[r2SCAN meta-GGA] Al5CuSe8 [C2, no. 5], for T = 600 K: κ_ph ∥ a = 2.8 W/(m K), phonon thermal conductivity along b = 3.1 W/(m K), phonon thermal conductivity parallel to c = 2.8 W/(m K)
[r2SCAN meta-GGA] Ca4MnN8Nb3 [R-3m, no. 166]: site-projected magnetic moment of Mn = 3.78 μB, site-projected magnetic moment of Nb = 0.06 μB
[r2SCAN meta-GGA] Ca2IrLaO6 [P2_1/c, no. 14]: ratio of bulk modulus to shear modulus = 2.53, compressional wave velocity = 5.65 km/s, S-wave velocity V_S = 2.88 km/s, average sound velocity = 3.22 km/s, Debye temperature (Θ_D) = 401 K, minimum lattice thermal conductivity = 1.1 W/(m K)
[r2SCAN with HSE06 band edges] ullmannite-type BiIrSe, O incorporated on the Se sublattice, defect formation energy minimized over growth conditions: E_form (E_F at midgap) = 2.23 eV
[r2SCAN+rVV10] BiSe6Y3 [P2_1/m, no. 11]: energy above the hull (EAH) = 29 meV atom⁻¹, cohesive energy = 4.90 eV atom⁻¹, mass density = 5.86 g/cm3, ΔE_f with SOC = -1.696 eV atom⁻¹
[MACE-MPA-0 (machine-learned potential)] CoLa2MnSi6 [Amm2, no. 38], -0.75% isotropic strain within the (001) plane (remark: without LO-TO splitting): maximum zone-center phonon frequency (no LO-TO splitting) = 340 cm⁻¹
[r2SCAN meta-GGA] Al2BaMgRh [P4/mmm, no. 123]: size of the Mg NMR quadrupolar coupling C_Q = 20.0 MHz, highest nuclear quadrupole resonance frequency of magnesium = 5.99 MHz, electric field gradient V_zz at Rh = 0.64 ×10²¹ V/m², asymmetry parameter of the electric field gradient at Rh = 0.00, electric field gradient V_zz at Al = -6.23 ×10²¹ V/m², asymmetry parameter of the electric field gradient at Al = 0.23
[HISS+SOC] AsHgP [R3m, no. 160], (11-20) surface, film 5.2 angstroms in thickness: surface EA = 3.83 eV
[r2SCAN+SOC] Cl6MgPbRb2 [Fm-3m, no. 225]: spin-orbit-induced spin splitting in the valence band = 0.00 meV, coefficient α of the SOC-induced valence-band spin splitting = 0.00 eV Å, spin splitting of the conduction band = 0.00 meV, spin-splitting coefficient α_CB = 0.00 eV Å
[SevenNet-l3i5+D3(BJ) (machine-learned potential)] CsNaSe [P4/nmm, no. 129], neutral Se self-interstitial, 24-atom supercell, elemental reference states: formation energy = 0.59 eV
[HSE06 hybrid DFT] Cr [Im-3m]: mean density of states in a window of roughly ±0.4 eV centred on E_F = 0.431 states/eV per atom
[r2SCAN meta-GGA] GdO6Y3 [C2, no. 5], for T = 300 K: 50% quantile of the κ_L-weighted phonon frequency distribution = 55 cm⁻¹, 90% quantile of the κ_L-weighted phonon frequency distribution = 98 cm⁻¹
[r2SCAN meta-GGA] CuMg4Sc5 [P4/mmm, no. 123]: unscreened plasma energy of the conduction electrons = 3.42 eV, minimum unscreened plasma energy over polarizations = 3.32 eV, lowest plasmon frequency = 12.06 eV, −ε′/ε″ (633 nm) = 0.27, solar absorptance of an opaque sample = 41 %, VLT (10 nm film) = 33 %
[MACE-MPA-0 (machine-learned potential)] Pt3Ru [P4/mmm, no. 123]: volume per atom = 15.2 Å³/atom
[r2SCAN+SOC] NaDyS2 [R-3m], electrons: (S²σ/τ)_max at room temperature = 12 ×10¹⁰ W/(m K² s), (S²σ/τ)_max at T = 600 K = 34 ×10¹⁰ W/(m K² s), (S²σ/τ)_max at T = 900 K = 62 ×10¹⁰ W/(m K² s)
[r2SCAN+rVV10] C18H10BrFNNiS10 [P1, no. 1]: elastic stiffness C11 = 15.5 GPa, elastic stiffness C12 = 7.5 GPa, elastic stiffness C13 = 9.5 GPa, elastic stiffness C22 = 19.4 GPa, elastic stiffness C23 = 15.8 GPa, elastic stiffness C33 = 21.6 GPa